compound	symmetry	functional	result
β-quartz GeO2	P6_222	PBEsol	unit cell volume (Z = 3) 147.8 Å³
AgBGeSe4	I-4	r2SCAN	unit cell volume 327.4 Å³; number of atoms in the cell 14
Ba2YTaO6	Fm-3m	r2SCAN	unit cell volume (40 atoms) 605.6 Å³
zinc cadmium oxide (Zn3CdO4)	Pmmm	r2SCAN	unit cell volume (8 atoms) 84.82 Å³
hafnium tantalum nitride (Hf3Ta2N5)	C2/m	PET-MAD-S 1.6 (machine-learned potential)	unit cell volume 225.7 Å³; number of atoms in the cell 20
intermetallic InTlBi2	I-42d	HSE06	unit cell volume (Z = 4) 633.6 Å³
titanium oxide (TiO2)	P3_221	PBE+U	unit cell volume (Z = 3) 185.8 Å³; volume per atom 20.65 Å³
Pt5Li4	I4/mmm	r2SCAN	unit cell volume 260.0 Å³; number of formula units Z 2
α-SnSe	Pnma	HSE06	unit cell volume 221.3 Å³; number of atoms in the cell 8
PtPdV6SiGe3	Pm	PET-OMat-S (machine-learned potential)	unit cell volume (Z = 1) 170.2 Å³
InTaS2	P-6m2	r2SCAN+rVV10	unit cell volume 81.96 Å³; number of formula units Z 1
elpasolite Cs2KInF6	-	r2SCAN	unit cell volume 794.7 Å³; number of atoms in the cell 40
KICl2	C2/c	r2SCAN	unit cell volume 605.7 Å³; number of atoms in the cell 16
CaMgSn	F-43m	r2SCAN	unit cell volume (12 atoms) 363.0 Å³
intermetallic Sc3Ni	Immm	PBEsol	unit cell volume 154.1 Å³; number of formula units Z 2
InAl3P2As2	Cmm2	PBEsol	unit cell volume 364.9 Å³; number of atoms in the cell 16; volume per atom 22.81 Å³
ilmenite-type MgGeO3	-	HSE06	unit cell volume (hexagonal axes) 290.1 Å³; number of atoms in the cell 30
intermetallic Sn4CuAu3	P-3m1	PET-OMat-S (machine-learned potential)	unit cell volume (Z = 1) 181.9 Å³
Hf5TaVC3	P3m1	PET-OMat-S (machine-learned potential)	unit cell volume 161.7 Å³; number of atoms in the cell 10
intermetallic LaAuAl	Cmc2_1	r2SCAN	unit cell volume (24 atoms) 573.1 Å³; volume per atom 23.88 Å³
zirconium tungsten silicide (ZrW2Si2)	P4/mbm	PET-OMAD-S (machine-learned potential)	unit cell volume (Z = 2) 153.5 Å³
Mg3HfZr2Ir3In3	Imm2	MACE-MPA-0+D3(BJ) (machine-learned potential)	unit cell volume (24 atoms) 420.9 Å³
titanium sulfide (Ti2S)	P-3m1	GFN1-xTB (tight binding)	unit cell volume 50.44 Å³; number of formula units Z 1; volume per atom 16.81 Å³
cadmium mercury zinc telluride (CdHg2ZnTe4)	Amm2	r2SCAN	unit cell volume 537.5 Å³; number of atoms in the cell 16
intermetallic NiSn4	P3_121	HSE06	unit cell volume (Z = 3) 340.3 Å³
barium zirconium phosphide (BaZrP2)	R-3m	r2SCAN	unit cell volume (hexagonal axes) 300.1 Å³; number of formula units Z 3; volume per atom 25.01 Å³
ruthenium nickel silicide (RuNi2Si6)	P-3m1	MACE-MPA-0 (machine-learned potential)	unit cell volume (Z = 1) 126.2 Å³
Zn2Si2PAs3	C2	PBEsol+D3(BJ)	unit cell volume (16 atoms) 327.3 Å³
Cu4OS	P-43m	PBEsol	unit cell volume 93.61 Å³; number of formula units Z 1
sodium protactinium oxide (NaPa3O8)	Cmmm	r2SCAN+rVV10	unit cell volume 313.7 Å³; number of formula units Z 2; volume per atom 13.07 Å³
ytterbium cobalt nickel silicide (Yb2Co3NiSi4)	C222	r2SCAN	unit cell volume 289.8 Å³; number of atoms in the cell 20
cesium lead chloride (CsPb2Cl5)	Immm	HSE06	unit cell volume (Z = 2) 510.6 Å³